Within DFT (PBE), K₆ZnS₄ (P6₃mc, #186) is found to have a unit cell volume of 653.1 Å³, a number of formula units Z of 2 and a volume per atom of 29.69 Å³.
Within DFT (r2SCAN), Ba₃Mg₄Ag₄ (Immm, #71) is found to have a volume of the conventional unit cell of 630.5 Å³ and a number of formula units Z of 2.
AcInOS₂ (P4/nmm, #129) was studied in MACE-MPA-0 (machine-learned potential), where its conventional cell volume equals 226.8 Å³ and its number of atoms in the cell equals 10.
Within DFT (LDA), L12 ScIr₃ is found to have a unit cell volume of 57.72 Å³, a number of formula units Z of 1 and a volume per atom of 14.43 Å³.